Calculated properties

[r2SCAN] rhombohedral VMnFe₄Si₂ (#166): 3d-projected local density of states at the Fermi level per eV per vanadium atom = 0.18, 3d-projected local density of states at the Fermi level per eV per manganese atom = 0.37, 3d-projected local density of states at the Fermi level per eV per iron atom = 0.47, 3p-projected local density of states at the Fermi level per eV per silicon atom = 0.046
[r2SCAN] orthorhombic BaIn (#63): 5d-projected local density of states at the Fermi level per eV per barium atom = 0.27, 5s-projected local density of states at the Fermi level per eV per indium atom = 0.034, 5p-projected local density of states at the Fermi level per eV per indium atom = 0.20
[r2SCAN] hexagonal SrPd (#194): 4d-projected local density of states at the Fermi level per eV per strontium atom = 0.39, 4d-projected local density of states at the Fermi level per eV per palladium atom = 0.087
[r2SCAN] Zr6FeGa2 (P-62m): 4d-projected local density of states at the Fermi level per eV per zirconium atom = 1.03, 3d-projected local density of states at the Fermi level per eV per iron atom = 0.78, 4s-projected local density of states at the Fermi level per eV per gallium atom = 0.020, 4p-projected local density of states at the Fermi level per eV per gallium atom = 0.31
[r2SCAN] LaMnRuGe2 (I-4m2): 5d-projected local density of states at the Fermi level per eV per lanthanum atom = 0.43, 4f-projected local density of states at the Fermi level per eV per lanthanum atom = 0.051, 3d-projected local density of states at the Fermi level per eV per manganese atom = 0.24, 4d-projected local density of states at the Fermi level per eV per ruthenium atom = 0.47, 4s-projected local density of states at the Fermi level per eV per germanium atom = 0.022, 4p-projected local density of states at the Fermi level per eV per germanium atom = 0.14
[r2SCAN] orthorhombic K₃Hg₁₁ (#71): 5d-projected local density of states at the Fermi level per eV per mercury atom = 0.004
[r2SCAN] orthorhombic Y₃RhIr₂InSn₂ (#38): 4d-projected local density of states at the Fermi level per eV per yttrium atom = 0.84, 4d-projected local density of states at the Fermi level per eV per rhodium atom = 0.54, 5d-projected local density of states at the Fermi level per eV per iridium atom = 0.52, 5s-projected local density of states at the Fermi level per eV per indium atom = 0.029, 5p-projected local density of states at the Fermi level per eV per indium atom = 0.85, 5s-projected local density of states at the Fermi level per eV per tin atom = 0.033
[r2SCAN] monoclinic Y₂CoGa₃ (#8): 4d-projected local density of states at the Fermi level per eV per yttrium atom = 0.56, 3d-projected local density of states at the Fermi level per eV per cobalt atom = 0.67, 4s-projected local density of states at the Fermi level per eV per gallium atom = 0.020, 4p-projected local density of states at the Fermi level per eV per gallium atom = 0.22